First-principles data

| compound | space group | theory | result |
|---|---|---|---|
| SrIrIn2 | Cmcm | r2SCAN meta-GGA | conventional cell volume 387.8 Å³; number of formula units Z 4; volume per atom 24.24 Å³ |
| In2AsSb | P3m1 | PBE+D3(BJ) | conventional cell volume 127.0 Å³; number of formula units Z 1; volume per atom 31.76 Å³ |
| Ni2SiO4 spinel | - | BEEF-vdW | conventional cell volume 543.8 Å³; number of formula units Z 8 |
| CaSn2N2 | P-3m1 | r2SCAN meta-GGA | conventional cell volume 91.85 Å³; number of formula units Z 1 |
| Li4H8O4I3Cl | Pm | DFT (PBEsol) | conventional cell volume (20 atoms) 276.9 Å³ |
| SrAl3AmO7 | Cmm2 | r2SCAN meta-GGA | conventional cell volume 639.4 Å³; number of atoms in the cell 48 |
| Sc2Co2GeSi | P4mm | r²SCAN+rVV10 | conventional cell volume 91.52 Å³; number of formula units Z 1 |
| RbMgP3O6 | R3 | r²SCAN+D3(BJ)-ATM | conventional cell volume (hexagonal axes, 33 atoms) 524.8 Å³; volume per atom 15.90 Å³ |
| LiGaSe2 | Pna21 | r²SCAN+rVV10 | conventional cell volume (Z = 4) 369.0 Å³; volume per atom 23.06 Å³ |
| Rb2AuBr3Cl | Amm2 | AM05 | conventional cell volume 514.5 Å³; number of atoms in the cell 14 |
| Y2MnRe3Al4C2 | Fmmm | r2SCAN meta-GGA | conventional cell volume (Z = 4) 755.0 Å³ |
| moganite (SiO2) | C2/c | r²SCAN+rVV10 | conventional cell volume (Z = 12) 436.3 Å³ |
| Cu2ZnSiSe4 | I-42m | DFT-LDA | conventional cell volume 321.9 Å³; number of formula units Z 2 |
| Mn2C | Pnnm | PET-OMat-S (machine-learned potential) | conventional cell volume 58.15 Å³; number of atoms in the cell 6; volume per atom 9.691 Å³ |
| V5Mo4Ru | P4/mmm | r2SCAN meta-GGA | conventional cell volume 141.0 Å³; number of atoms in the cell 10 |
| ScPd | Fm-3m | r2SCAN meta-GGA | conventional cell volume (8 atoms) 158.6 Å³ |
| NaLi3Be2Te2S2 | Cm | HSE06 hybrid DFT | conventional cell volume 387.2 Å³; number of formula units Z 2 |
| BaMgAu2V2O8 | P-3 | PET-OMAD-S (machine-learned potential) | conventional cell volume (Z = 1) 189.4 Å³ |
| K2MgBrClI2 | Immm | PET-MAD-S 1.6+D3(BJ) (machine-learned potential) | conventional cell volume 459.5 Å³; number of formula units Z 2; volume per atom 32.82 Å³ |
| Ga2HfO3 | P21/c | r2SCAN meta-GGA | conventional cell volume 989.3 Å³; number of atoms in the cell 72; volume per atom 13.74 Å³ |
| Ge3AsO4F3 | R3 | MACE-MPA-0 (machine-learned potential) | conventional cell volume (hexagonal axes, Z = 3) 615.3 Å³ |
| Cu2HgSiSTe3 | Cm | HSE06 hybrid DFT | conventional cell volume 414.3 Å³; number of formula units Z 2 |
| Y2AlBN4 | Cm | r²SCAN+rVV10 | conventional cell volume (16 atoms) 209.2 Å³ |
| KAgO2 | P2/m | vdW-DF-C09 | conventional cell volume (Z = 1) 62.12 Å³ |